Simulation summary

With MACE-MPA-0 (machine-learned potential), we obtain for Ti4Rh5Ni (P4/mmm) a volume of the conventional unit cell (10 atoms) of 145.9 Å³.
Calculations on Bi2InAlSe5 (P3m1) with optB86b-vdW yield a volume of the conventional unit cell (Z = 1) of 240.6 Å³.